| Crystal | Space group | Case | Method | Remark | Result |
|---|---|---|---|---|---|
| Ca2Ta2O7 | C2/m | interstitial Ca, in the growth that favours it most | r2SCAN with HSE06 band edges | further charges may be stable | charge-state +2 formation energy (E$_{F}$ at the VB maximum) -6.50 eV; charge-state +1 formation energy (E$_{F}$ at the VB maximum) -1.74 eV; charge-state 0 formation energy (E$_{F}$ at the VB maximum) 3.29 eV |
| Ca$_{3}$Zn$_{3}$Te$_{2}$O$_{12}$ garnet | - | antisite Zn on the Ca sublattice, optimal growth conditions for forming the defect | r2SCAN with HSE06 band edges | - | charge-state +1 formation energy (E$_{F}$ at the VB maximum) 0.08 eV; charge-state 0 formation energy (E$_{F}$ at the VB maximum) 0.91 eV |
| CaMgSe2 | R-3m | Br on Se's site, in the growth that favours it most | r2SCAN with HSE06 band edges | - | charge-state +1 formation energy (E$_{F}$ at the VB maximum) -1.89 eV; charge-state 0 formation energy (E$_{F}$ at the VB maximum) 1.45 eV |
| barium hexathiodiphosphate(IV) (Ba$_{2}$P$_{2}$S$_{6}$) | P2$_{1}$/c, No. 14 | S-site Cl, 4e site at (0.14, 0.21, 0.96), most favorable growth conditions for the defect | r2SCAN+rVV10 with HSE06 band edges | - | charge-state +1 formation energy (E$_{F}$ at the VB maximum) -0.59 eV; charge-state 0 formation energy (E$_{F}$ at the VB maximum) 1.38 eV; charge-state -1 formation energy (E$_{F}$ at the VB maximum) 3.60 eV |
| Ge$_{3}$F$_{8}$ | P2$_{1}$/c, No. 14 | F-site Cl, 4e site at (0.02, 0.56, 0.36), most favorable growth conditions for the defect | r2SCAN+rVV10 with HSE06 band edges | - | charge-state +2 formation energy (E$_{F}$ at the VB maximum) -2.60 eV; charge-state 0 formation energy (E$_{F}$ at the VB maximum) 0.64 eV; charge-state -2 formation energy (E$_{F}$ at the VB maximum) 7.66 eV |
| Cd$_{2}$ZnS$_{3}$ | Imm2, No. 44 | vacancy on the S sublattice, Wyckoff position 2b at (0, 0.5, 0.72), most favourable chemical potential limit for the defect | r2SCAN with HSE06 band edges | further charges may be stable | charge-state +2 formation energy (E$_{F}$ at the VB maximum) -1.17 eV; charge-state +1 formation energy (E$_{F}$ at the VB maximum) 0.63 eV; charge-state 0 formation energy (E$_{F}$ at the VB maximum) 1.70 eV |
| MgBeS$_{2}$ | I$\bar{4}$2d, No. 122 | Mg-site Fe, optimal growth conditions for forming the defect | r2SCAN with HSE06 band edges | further charges may be stable | charge-state +1 formation energy (E$_{F}$ at the VB maximum) -1.25 eV; charge-state 0 formation energy (E$_{F}$ at the VB maximum) 0.14 eV; charge-state -1 formation energy (E$_{F}$ at the VB maximum) 3.66 eV |
| sulvanite-type copper tantalum sulfide | P$\bar{4}$3m, No. 215 | interstitial H atom, optimal growth conditions for forming the defect | r2SCAN with HSE06 band edges | - | charge-state +1 formation energy (E$_{F}$ at the VB maximum) 0.77 eV; charge-state 0 formation energy (E$_{F}$ at the VB maximum) 2.19 eV; charge-state -1 formation energy (E$_{F}$ at the VB maximum) 3.96 eV |
| C$_{6}$H$_{4}$N$_{4}$O$_{3}$Zn | P2$_{1}$/c, No. 14 | O-site Cl, 4e (0.29, 0.55, 0.7), μ$_{i}$ from equilibrium with the host's decomposition phases | r2SCAN+rVV10 with HSE06 band edges | - | charge-state -1 formation energy (E$_{F}$ at the VB maximum) 2.82 eV |
| Zn$_{4}$P$_{6}$N$_{12}$S | I$\bar{4}$3m, No. 217 | interstitial N, in equilibrium with the host's decomposition products | r2SCAN with HSE06 band edges | further charges may be stable | charge-state +1 formation energy (E$_{F}$ at the VB maximum) 2.71 eV; charge-state 0 formation energy (E$_{F}$ at the VB maximum) 4.51 eV; charge-state -1 formation energy (E$_{F}$ at the VB maximum) 7.66 eV; charge-state -2 formation energy (E$_{F}$ at the VB maximum) 13.49 eV; charge-state -3 formation energy (E$_{F}$ at the VB maximum) 18.10 eV |
| CsCuS4 | P212121 | Cl on S's site, site 4a at 0.18 0.9 0.1, in the growth that favours it most | r2SCAN+rVV10 with HSE06 band edges | - | charge-state +1 formation energy (E$_{F}$ at the VB maximum) 0.65 eV; charge-state 0 formation energy (E$_{F}$ at the VB maximum) 1.39 eV; charge-state -1 formation energy (E$_{F}$ at the VB maximum) 2.79 eV |
| La$_{3}$BO$_{3}$N$_{2}$ | Pnma, No. 62 | O-site F, 4c position, (x, y, z) = (0.47, 0.25, 0.11), growth chemical potentials minimizing the defect's E$_{form}$ | r2SCAN with HSE06 band edges | further charges may be stable | charge-state +1 formation energy (E$_{F}$ at the VB maximum) -2.13 eV |